intermetallic Pr2Ni2In [P4/mbm]
functional: r²SCAN
shear modulus: 31.0 GPa
tensile modulus: 81.7 GPa
Poisson's ratio: 0.32
mass density: 7.76 g/cm3
bulk modulus: 73.9 GPa
elastic anisotropy index Aᵁ: 0.62

Ca2MgN [R-3m]
functional: r²SCAN
shear modulus: 17.9 GPa
tensile modulus: 46.1 GPa
Poisson's ratio: 0.29
mass density: 2.05 g/cm3
bulk modulus: 35.7 GPa
elastic anisotropy index Aᵁ: 3.5

pyrochlore Ca2Ir2O7
functional: r²SCAN
shear modulus: 89 GPa

barium manganese titanium oxide (Ba16Mn7TiO32) [C2/m]
functional: r2SCAN+U
shear modulus: 56 GPa
tensile modulus: 143 GPa

Sc2SbO [Pmmn]
functional: r²SCAN
shear modulus: 33 GPa
tensile modulus: 90 GPa

intermetallic CoIn6Sn2 [P-62m]
functional: r²SCAN
shear modulus: 11.9 GPa
tensile modulus: 33.2 GPa
Poisson's ratio: 0.39
mass density: 7.61 g/cm3
bulk modulus: 50.4 GPa
elastic anisotropy index Aᵁ: 5.1

hafnium nickel antimonide (Hf2NiSb2) [I-42d]
functional: r2SCAN+rVV10
shear modulus: 49 GPa
tensile modulus: 129 GPa

intermetallic Ca2Pt2In [C2/c]
functional: r2SCAN+rVV10
shear modulus: 33 GPa
tensile modulus: 86 GPa